[DFT (r2SCAN)] Tl2MoO6 (I41/a, No. 88): unit cell volume = 921.6 Å³, number of formula units Z = 8, volume per atom = 12.80 Å³
[r²SCAN+rVV10] Cs4Sn3Br12 (R-3m): conventional cell volume (hexagonal axes, 57 atoms) = 2081 Å³
[revPBE] GdAgGe (P-62m): volume of the conventional unit cell (Z = 3) = 197.9 Å³
[r²SCAN+rVV10] Ti2VTeSe4 (P-1, No. 2): unit-cell volume (16 atoms) = 346.4 Å³
[MACE-MPA-0 (machine-learned potential)] RuCuAl (Imma, No. 74): cell volume V (12 atoms) = 156.5 Å³
[PET-OMat-S (machine-learned potential)] PdAs2 (C2/c): unit-cell volume (Z = 4) = 246.6 Å³
[DFT-PBE] RuNiSnSi (Pmn21, No. 31): unit cell volume = 127.7 Å³, number of atoms in the cell = 8, volume per atom = 15.96 Å³
[hybrid DFT (HSE06)] Zn3CdSSeTe2 (Cm, No. 8): unit cell volume = 423.9 Å³, number of formula units Z = 2
[DFT (r2SCAN)] CoPd2 (I4/mmm, No. 139): conventional cell volume (Z = 2) = 82.80 Å³
[r²SCAN+rVV10] Pb4CdSe2Te3 (I4mm, No. 107): cell volume V (Z = 2) = 617.1 Å³
[DFT (r2SCAN)] Ti2Mo2CN3 (P63/mmc, No. 194): unit cell volume (16 atoms) = 156.8 Å³
[r²SCAN+U] In3UI2Cl6 (C2/m, No. 12): unit cell volume = 820.1 Å³, number of formula units Z = 2
[vdW-DF-cx] alamosite (PbSiO3): unit cell volume (60 atoms) = 887.4 Å³, volume per atom = 14.79 Å³
[SevenNet-0 (machine-learned potential)] ordered RuGe0.25Si0.75 (R3, No. 146): volume of the conventional unit cell (hexagonal axes, 24 atoms) = 327.5 Å³
[PET-OMat-S (machine-learned potential)] Co2RuSi6 (P-3m1): volume of the conventional unit cell = 122.7 Å³, number of formula units Z = 1
[DFT-PBEsol] α-USrO4: unit cell volume (hexagonal axes, 18 atoms) = 242.2 Å³
[r²SCAN+rVV10] A15 Nb3Pt (Pm-3n): unit cell volume (8 atoms) = 139.3 Å³
[PBE+rVV10L] CaF2-type PtAl2: unit cell volume = 208.8 Å³, number of formula units Z = 4
[rev-vdW-DF2] KAuS (Cmcm, No. 63): conventional cell volume = 325.2 Å³, number of atoms in the cell = 12
[DFT (LDA)] Ba2SrAg (R3m, No. 160): unit cell volume (hexagonal axes, 12 atoms) = 497.1 Å³
[AM05] Na3SbS4 (I-43m): volume of the unit cell (Z = 2) = 373.6 Å³, volume per atom = 23.35 Å³
[DFT (LDA)] Hg3AsClI2 (Pm, No. 6): cell volume V (7 atoms) = 208.4 Å³
[vdW-DF2] LiHg5O3F5 (R3m, No. 160): unit cell volume (hexagonal axes) = 725.7 Å³, number of atoms in the cell = 42
[DFT (r2SCAN)] Tc3P (I-4, No. 82): volume of the unit cell (Z = 8) = 431.0 Å³